According to r2SCAN, tetragonal ZnAu2MgLa (I-4m2, No. 119) has an E_above_hull of 5 meV/atom, a cohesive energy of 3.47 eV atom⁻¹, a DOS at E_F of 0.58 per eV per atom, a γ_bare of 6.85 mJ/(mol K²), a density ρ of 9.50 g/cm3 and a formation energy per atom including spin-orbit coupling of -0.698 eV atom⁻¹.
According to PBEsol+DMFT, monoclinic AlAg3Ni (Cm, No. 8) has a Sommerfeld coefficient γ of 15.670 mJ/(mol K²).
According to PBEsol+DMFT, tetragonal InRu2Y3 (P4/mmm, No. 123) (+1% uniaxial strain along [100]) has a Sommerfeld coefficient γ of 7.944 mJ/(mol K²).
According to r2SCAN, monoclinic ordered Zr0.5Ti1.5Ni (C2/m, No. 12) has an E_above_hull of 83 meV/atom, a cohesive energy of 5.05 eV atom⁻¹, a DOS at E_F of 0.81 per eV per atom, a γ_bare of 5.76 mJ/(mol K²) and a density ρ of 6.24 g/cm3.
At the PBEsol+DMFT level, Ba2Ni2In (R-3m) (at 4 GPa) shows a Sommerfeld coefficient γ of 12.185 mJ/(mol K²).
According to r2SCAN, tetragonal Zr3ScSb2 (I4mm, No. 107) has an E_above_hull of 0.0 meV/atom, a cohesive energy of 5.16 eV atom⁻¹, a DOS at E_F of 0.92 per eV per atom, a γ_bare of 13.02 mJ/(mol K²), a density ρ of 6.82 g/cm3 and a formation energy per atom including spin-orbit coupling of -0.790 eV atom⁻¹.
According to r2SCAN, CuAl2 alloyed with Fe at 3 of 8 Cu positions (remark: it fails the test of stability) has an excess volume relative to the pure elements of -0.783 %, a Δ_fH of -0.132 eV/atom and an energy above the convex hull of competing phases of 0.072 eV/atom.
According to r²SCAN+rVV10, rhombohedral AgYTeS (R-3m, No. 166) has a lattice vibrational entropy at 50 K of 28.4 J/(mol K), a lattice vibrational entropy at 100 K of 69.2 J/(mol K), a lattice vibrational entropy at 200 K of 126.0 J/(mol K), a lattice vibrational entropy at 298 K of 163.2 J/(mol K), a lattice vibrational entropy at 600 K of 231.2 J/(mol K) and a lattice vibrational entropy at 1000 K of 281.6 J/(mol K).